Calculated properties

Crystal, Space group, System, Theory, Remark, Result
Ba2Ir3O10, C2/m, -, r²SCAN, -, bulk modulus B0 131 GPa
AuZn(100)/ScAlN2(010) [wurtzite (10-10)] interface, -, -, r2SCAN+rVV10, -, d_min (film–substrate) 1.93 Å; interface dipole Δ 2.41 eV
SrCoO3, C2221, -, r2SCAN+U, -, CBM effective mass 2.80 m_0
diamond cubic Si, Fd-3m, Se on Si's site next to interstitial Ni, HSE06, shallow levels aren't counted, maximum stable charge 2 e; min. stable charge state 0 e
perovskite lanthanum scandate, -, oxygen interstitial, HSE06, -, ε(+/0) − Ev 0.42 eV; Ec − ε(+/0) 5.43 eV; ε(0/2−) − Ev 2.56 eV; Ec − ε(0/2−) 3.29 eV
NaS, Cmce, -, LDA, -, calculated bandgap energy 1.52 eV
orthorhombic TaGe, #71, -, r²SCAN, -, CIELAB lightness L* 76; color coordinate a* 4; b* value 4; colour coordinate C* (CIELAB) 5
cubic RbNa2P, #225, -, HSE06, -, calculated bandgap energy 1.60 eV
triclinic C12H12AgN3O5, #2, -, r2SCAN+rVV10, -, average volume per atom 9.2 Å³/atom
Te3SeO8, P-1, -, r2SCAN+rVV10, -, theoretical density 5.60 g/cc; formation energy ΔEcp relative to the most competing phases -6 meV/atom; E_coh 3.79 eV/atom
tetragonal La2FeRuAs2O2, #115, -, r²SCAN, -, ηQ(Ru) 0.00; EFG tensor eigenvalue Vzz for As 1.52 ×10²¹ V/m²; ηQ(As) 0.20
rhombohedral Li7TaO6, #146, "chlorine atom occupying an oxygen lattice site, at (0.06, 0.35, 0.93) on the 9b Wyckoff position", r2SCAN with HSE06 band edges, further charges may be stable, "E_ZPL (hole capture, initial charge 0) 5.20 eV; E_rel (h⁺ capture at q = 0) 1.14 eV; average phonon energy for hole capture in charge state 0 83 meV; lower-bound Huang-Rhys factor for capture of a hole by the defect with charge 0 13.7; peak emission energy Eem for hole capture at charge 0 (if radiative) 4.07 eV"